Computed values

Within r2SCAN meta-GGA, ordered Hf0.5Zr0.5O2 [I41/a] (at 300 K) is found to have a frequency at 50% cumulative lattice thermal conductivity of 188 cm⁻¹ and a frequency at 90% cumulative lattice thermal conductivity of 505 cm⁻¹.

Within r2SCAN+U, ZnCoF4 [P21/c] (at 300 K) is found to have a frequency at 50% cumulative lattice thermal conductivity of 83 cm⁻¹ and a frequency at 90% cumulative lattice thermal conductivity of 201 cm⁻¹.

Ca6Ni5O15 [P21] (at 600 K) was studied in r2SCAN+U, where its frequency at 50% cumulative lattice thermal conductivity equals 60 cm⁻¹ and its frequency at 90% cumulative lattice thermal conductivity equals 166 cm⁻¹.

RbMnP [P4/nmm] (at 300 K) was studied in r2SCAN+rVV10, where its frequency at 50% cumulative lattice thermal conductivity equals 50 cm⁻¹ and its frequency at 90% cumulative lattice thermal conductivity equals 120 cm⁻¹.